We ran r²SCAN+rVV10 on ordered Bi2Se1.5S1.5 [Pmc2_1, orthorhombic] and found that its constant-volume heat capacity at 50 K is 55.5 J/(mol K), its constant-volume heat capacity at 100 K is 92.0 J/(mol K), its constant-volume heat capacity at 200 K is 114.0 J/(mol K), its constant-volume heat capacity at 298 K is 119.5 J/(mol K), its constant-volume heat capacity at 600 K is 123.5 J/(mol K) and its constant-volume heat capacity at 1000 K is 124.5 J/(mol K).
When Ni3Sn with Au on 7 of 18 Ni sites and Pb on 3 of 6 Sn sites is calculated with r²SCAN (remark: it fails the test of stability), the (V_compound − V_elements)/V_elements is -8.78 %, the heat of formation is 0.0641 eV/atom and the energy relative to competing phases is 0.17 eV/atom.
We ran r²SCAN on TiRuSn [Pnma, orthorhombic] and found that its hull distance is 153 meV per atom, its E_coh is 5.15 eV per atom, its Fermi-level density of states is 0.43 per eV per atom, its bare Sommerfeld coefficient is 3.00 mJ/(mol K²), its D_calc is 8.87 g cm⁻³ and its E_form (SOC) is -0.405 eV per atom.
We ran r²SCAN+rVV10 on non-crystalline Si0.61Ca0.15Mg0.13B0.11O0.748N0.612 (remark: a learned potential made the glass) and found that its lattice vibrational entropy at 300 K is 1.64 k_B per atom and its energy of zero-point motion is 101 meV per atom.
We ran r²SCAN on YMgPd5P2 [P4/mmm, tetragonal] and found that its hull distance is 0.0 meV per atom, its E_coh is 4.58 eV per atom, its Fermi-level density of states is 0.19 per eV per atom, its bare Sommerfeld coefficient is 4.14 mJ/(mol K²) and its D_calc is 8.27 g cm⁻³.
We ran r²SCAN on Ti6CN [P-31c, trigonal] and found that its hull distance is 58 meV per atom, its E_coh is 5.84 eV per atom, its Fermi-level density of states is 0.75 per eV per atom, its bare Sommerfeld coefficient is 14.16 mJ/(mol K²) and its D_calc is 4.61 g cm⁻³.
When InGaTe [P3m1, trigonal] is calculated with r²SCAN+rVV10, harmonic, at constant volume, the harmonic heat capacity CV at 298 K (r2SCAN) is 73.8 J/(mol K).
When PdCN2 [Cmcm, orthorhombic] (in the NiCN2 lattice) is calculated with PBEsol+DMFT, the Sommerfeld coefficient γ is 2.408 mJ/(mol K²).
When TbCrSi [P4/nmm, tetragonal] is calculated with r²SCAN, harmonic, the ratio of upper to lower edge energy of the lowest-energy phonon gap with the r2SCAN meta-GGA (taken as 1 if gapless) is 1.29, the ZPVE (r²SCAN) is 34.4 meV per atom and the S_vib(298 K, r2SCAN) is 95.1 J/(mol K).
We ran r²SCAN on Na3CmO4 [Fmmm] and found that its hull distance is 0.0 meV per atom, its E_coh is 4.40 eV per atom, its Fermi-level density of states is 0.04 per eV per atom, its bare Sommerfeld coefficient is 0.11 ×10⁻⁴ k_B/K per atom, its D_calc is 6.04 g cm⁻³ and its net magnetisation is 5 μB per formula unit.
When RbMnSb [P4/nmm, tetragonal] is calculated with r²SCAN+rVV10, the constant-volume heat capacity at 50 K is 37.5 J/(mol K), the constant-volume heat capacity at 100 K is 60.0 J/(mol K), the constant-volume heat capacity at 200 K is 70.5 J/(mol K), the constant-volume heat capacity at 298 K is 72.9 J/(mol K), the constant-volume heat capacity at 600 K is 74.4 J/(mol K) and the constant-volume heat capacity at 1000 K is 74.7 J/(mol K).
When Au4Zn3Ga [I4/mmm] is calculated with r²SCAN, the hull distance is 62 meV per atom, the E_coh is 2.78 eV per atom, the Fermi-level density of states is 0.22 per eV per atom, the bare Sommerfeld coefficient is 4.08 mJ/(mol K²), the D_calc is 13.78 g cm⁻³ and the E_form (SOC) is -0.173 eV per atom.